Simulation summary

GFN1-xTB (tight binding) run on In2Ga2PAs3 (R3m) finished: unit-cell volume (hexagonal axes, 24 atoms) = 592.9 Å³, volume per atom = 24.71 Å³
vdW-DF-cx run on tetragonal TlSe (I4/mcm) finished: unit-cell volume = 442.1 Å³, number of atoms in the cell = 16
optB88-vdW run on tetragonal TiGe (P4/mmm) finished: unit-cell volume = 31.80 Å³, number of atoms in the cell = 2, volume per atom = 15.90 Å³
SevenNet-l3i5 (machine-learned potential) run on orthorhombic Rb2Co2NiS4 (Fmmm) (remark: doubtful: it relaxed to a cell whose proportions differ from the given one's by over 8%) finished: unit-cell volume = 863.2 Å³, number of formula units Z = 4, volume per atom = 23.98 Å³
r²SCAN+rVV10 run on orthorhombic Cu2SnTe3 (Imm2) finished: unit-cell volume (Z = 2) = 338.6 Å³
DFT (PBEsol) run on tetragonal SrAgZnSi2 (I-4m2) finished: unit-cell volume (Z = 2) = 189.5 Å³, volume per atom = 18.95 Å³
GFN1-xTB (tight binding) run on c-BAs finished: unit-cell volume (Z = 4) = 104.4 Å³
vdW-DF-C09 run on tetragonal Mg5STe4 (I4/mmm) finished: unit-cell volume (20 atoms) = 494.6 Å³, volume per atom = 24.73 Å³
r²SCAN+U run on Cu2FeO2(BO3) (P21/c) finished: unit-cell volume = 352.8 Å³, number of formula units Z = 4
r2SCAN meta-GGA run on tetragonal Sc6Ru2Li3Ag (I4mm) finished: unit-cell volume = 467.4 Å³, number of atoms in the cell = 24, volume per atom = 19.48 Å³
r2SCAN meta-GGA run on ZnBe2S3 (Fdd2) finished: unit-cell volume = 1541 Å³, number of formula units Z = 16, volume per atom = 16.05 Å³
DFT (PBEsol) run on cubic Mn4Co8PbSb3 (Pm-3m) finished: unit-cell volume (Z = 1) = 210.6 Å³, volume per atom = 13.16 Å³